Calculated properties

[r2SCAN meta-GGA] amorphous Zr52Sr33Si15 oxide (remark: a learned potential made the glass): total dielectric constant (electronic + ionic) = 16.0
[r2SCAN meta-GGA] glassy (HfO2)0.56(SiO2)0.297(La2O3)0.143 (remark: a learned potential made the glass): total dielectric constant (electronic + ionic) = 16.571
[r2SCAN meta-GGA] amorphous Si53Ge47 oxide (remark: a learned potential made the glass): total dielectric constant (electronic + ionic) = 4.364
[r2SCAN meta-GGA] glassy (ZnO)0.701(Ga2O3)0.188(Al2O3)0.11 (remark: a learned potential made the glass): total dielectric constant (electronic + ionic) = 11.402
[r2SCAN meta-GGA] glassy Si0.53Zr0.23Ca0.18Y0.06O1.369N0.28 (remark: a learned potential made the glass): total dielectric constant (electronic + ionic) = 10.793
[r2SCAN meta-GGA] glassy (Ta2O5)0.439(SiO2)0.561 (remark: a learned potential made the glass): total dielectric constant (electronic + ionic) = 10.201
[r2SCAN meta-GGA] glassy As27Te18Se47S8 (at.%) (remark: a learned potential made the glass): total dielectric constant (electronic + ionic) = 13.775
[r2SCAN meta-GGA] glassy Ge14Sb19Te20Se47 (at.%) (remark: a learned potential made the glass): total dielectric constant (electronic + ionic) = 18.3